triclinic H13Li3Na2Si2 [P-1]
functional: r2SCAN
cell volume: 187.6 Å³
number of formula units Z: 1

trigonal RhSb2Ta9 [P-3c1]
functional: r²SCAN+rVV10
unit cell volume (24 atoms): 426.2 Å³

orthorhombic CdSe4TeZn4 [Imm2]
functional: PET-MAD-S 1.6 (machine-learned potential)
unit cell volume (20 atoms): 499.2 Å³

hexagonal MoSeTe [P-6m2]
functional: rev-vdW-DF2
unit cell volume: 276.1 Å³
number of formula units Z: 4
volume per atom: 23.01 Å³

rhombohedral N2Ti3 [R3m]
functional: r2SCAN
volume of the conventional unit cell (hexagonal axes): 168.9 Å³
number of formula units Z: 3

rhombohedral Cl2Mg2S [R-3m]
functional: LDA
unit-cell volume (hexagonal axes): 287.9 Å³
number of atoms in the cell: 15
volume per atom: 19.19 Å³

SrCaTe4 [P4/nbm]
functional: PBEsol
unit-cell volume: 379.4 Å³
number of formula units Z: 2
volume per atom: 31.61 Å³

monoclinic Ba2CaGeTe4 [P2/m]
functional: SevenNet-l3i5 (machine-learned potential)
unit cell volume (8 atoms): 296.0 Å³

orthorhombic GeO8Si3 [Pmmm]
functional: PET-OMat-S (machine-learned potential)
unit cell volume: 101.5 Å³
number of formula units Z: 1

Sc3Au2Zn2Ge2 [Cm]
functional: r²SCAN+SOC
volume of the unit cell (Z = 2): 322.7 Å³

rhombohedral Al2SeSi [R-3m]
functional: HSE06
volume of the unit cell (hexagonal axes): 219.6 Å³
number of formula units Z: 3
volume per atom: 18.30 Å³

tetragonal CaS3V [P4mm]
functional: SevenNet-0 (machine-learned potential)
remark: doubtful: it relaxed to a cell whose proportions differ from the given one's by over 8%
cell volume: 111.1 Å³
number of formula units Z: 1